First-principles data

Ba2ZnCuAl6 (space group R-3m) | r²SCAN | cell volume V (hexagonal axes): 696.2 Å³ | number of atoms in the cell: 30
TaSi5C4Ge2 (space group P3m1) | SevenNet-0 (machine-learned potential) | cell volume V: 166.6 Å³ | number of atoms in the cell: 12
monoclinic RbBa3O2 (space group P21/m, No. 11) | r²SCAN | cell volume V (12 atoms): 645.1 Å³
trigonal Sn4C9Si3 (space group P3m1, No. 156) | GGA-PBEsol | cell volume V (16 atoms): 199.1 Å³ | volume per atom: 12.45 Å³
trigonal Na3Li3As2 (space group P3m1, No. 156) | GGA-PBE | cell volume V: 168.8 Å³ | number of formula units Z: 1 | volume per atom: 21.10 Å³
BaMg2Tl2 (space group I4/mmm) | r²SCAN | cell volume V (Z = 2): 301.8 Å³ | volume per atom: 30.18 Å³
tetragonal K5AuI4 (space group I4/mmm, No. 139) | PET-MAD-S 1.6+D3(BJ) (machine-learned potential) | cell volume V: 829.5 Å³ | number of atoms in the cell: 20
cubic La4MgNi (space group F-43m, No. 216) | r²SCAN | cell volume V: 2916 Å³ | number of formula units Z: 16
rhombohedral InGa6P4As3 (space group R3m, No. 160) | GGA-PBEsol | cell volume V (hexagonal axes): 920.4 Å³ | number of formula units Z: 3
tetragonal Mg3Pd12Te (space group P4/mmm, No. 123) | r²SCAN | cell volume V: 248.6 Å³ | number of atoms in the cell: 16
orthorhombic RuSnS4 (space group Cmmm, No. 65) | GGA-PBE | cell volume V: 254.2 Å³ | number of formula units Z: 2 | volume per atom: 21.19 Å³
tetragonal Sr2RuGaN (space group P4/mmm, No. 123) | r²SCAN | cell volume V: 109.8 Å³ | number of atoms in the cell: 5 | volume per atom: 21.95 Å³
monoclinic Na2LaYSe4 (space group P2/m, No. 10) | HSE | cell volume V: 216.7 Å³ | number of atoms in the cell: 8 | volume per atom: 27.08 Å³
SnSi3 (space group C2/m) | r2SCAN+rVV10 | cell volume V: 371.9 Å³ | number of atoms in the cell: 16
tetragonal BaScGa (space group P4/nmm, No. 129) | r²SCAN | cell volume V: 185.3 Å³ | number of atoms in the cell: 6 | volume per atom: 30.88 Å³
tetragonal Mo2Sb3P2 (space group P4/mmm, No. 123) | r2SCAN+rVV10 | cell volume V (7 atoms): 139.7 Å³